Calculated properties

Tb5DyN6 (C2/m)
functional: r2SCAN
CBM effective mass: 0.18 m_e

orthorhombic Ti3Pt2NiGe3 (No. 44)
functional: HSE06
computed VBM–CBM gap: 1.07 eV

film of Cu(110) [Fm-3m] on Ba2BiSbO6(10-14) [R-3]
functional: r²SCAN+rVV10
remark: this method failed a lab check: work of separation
ideal work of separation (W_sep): 1.38 J m-2

tetragonal CoPd4Ni4 (No. 139)
functional: PBEsol+DMFT
largest paramagnetic-state d-shell local moment at long times: 1.873 μB
largest unscreened (instantaneous) d-shell local moment: 1.988 μB

rhombohedral ordered Sn0.5Si3Ge2.5C (No. 160)
functional: PET-OMAD-S (machine-learned potential)
B_0: 90 GPa

Ba3PtIn3Sn2 (P-62m)
functional: r2SCAN
n(Ba 5p) per atom summed over filled states: 6.0
centroid of the occupied Ba 5p PDOS (E_F = 0): -13.50 eV
n(Pt 5d) per atom summed over filled states: 9.2
centroid of the occupied Pt 5d PDOS (E_F = 0): -2.68 eV
n(In 5s) per atom summed over filled states: 1.3
centroid of the occupied In 5s PDOS (E_F = 0): -5.24 eV

orthorhombic La2WO6 (No. 61)
functional: r²SCAN shifted to the HSE06 gap
refractive index in the long-wavelength limit: 2.11
electronic part of the relative permittivity (ε_el): 4.45
n at 589 nm: 2.16
birefringence Δn at long wavelengths: 0.009
birefringence Δn at 589 nm: 0.013
Abbe value: 29

orthorhombic BiIn2Te3 (No. 71)
functional: r²SCAN+rVV10
absorptive part of the interband relative permittivity at 0.5 eV: 49
absorptive part of the interband relative permittivity at 0.75 eV: 40
absorptive part of the interband relative permittivity at 1 eV: 34
absorptive part of the interband relative permittivity at 1.25 eV: 38
absorptive part of the interband relative permittivity at 1.5 eV: 31
absorptive part of the interband relative permittivity at 2 eV: 26

tetragonal ZrRhPdAl (No. 119)
functional: r2SCAN
principal EFG component V_zz at the Pd site: -3.58 ×10²¹ V/m²
electric field gradient asymmetry η at the palladium nucleus: 0.00
size of the Pd NMR quadrupolar coupling C_Q: 57.1 MHz
highest pure quadrupole resonance frequency of palladium: 17.1 MHz
principal EFG component V_zz at the Al site: 0.45 ×10²¹ V/m²
electric field gradient asymmetry η at the aluminum nucleus: 0.00

orthorhombic SrPdNiAl5 (No. 44), (010)-oriented surface, 10.8 Å film
functional: HSE06
work function Φ: 3.89 eV

cubic Mo2WAl (No. 225)
functional: PBEsol
c44: 121.1 GPa
orientationally averaged unscreened plasma frequency: 5.852 eV
ρ × λ (directional average): 7.435 10⁻¹⁶ Ω m²
polycrystalline Poisson's ratio ν (Hill average): 0.356
polycrystalline longitudinal sound velocity: 5.563 km s⁻¹
polycrystalline transverse sound velocity: 2.632 km s⁻¹

β-Al0.25Ga1.75O3/β-AlGaO3 heterostructure, pseudomorphic on β-Al0.25Ga1.75O3(010)
functional: a dielectric-dependent hybrid with spin–orbit coupling
remark: this method failed a lab check: barrier for holes
valence band offset (β-Al0.25Ga1.75O3 relative to β-AlGaO3): 0.0443 eV

triclinic Ga(SO4)F (No. 2), at 600 K
functional: r2SCAN
Λ_median of heat-carrying phonons: 5.2 nm
v_median of heat-carrying phonons: 3.1 km s⁻¹
median τ of heat-carrying phonons: 1.8 ps

monoclinic Ce3Si2S8I (No. 15)
functional: r2SCAN
conduction-band density-of-states effective mass: 31 m_e
CB effective density of states at 300 K: 4.4e+21 cm^-3
energy offset of the next same-spin conduction band: 0.00 eV
opposite-spin CB edge relative to the overall CB minimum: 0.08 eV
hole density-of-states effective mass: 22 m_e
effective valence band density of states (300 K): 2.6e+21 cm^-3

tetragonal Pd5ZnP (No. 123)
functional: r2SCAN
median phonon energy weighted by contribution to the resistivity at 77 K: 9.6 meV

cubic TaTl3Po4 (No. 217)
functional: r²SCAN+rVV10
CBM effective mass: 0.71 m_e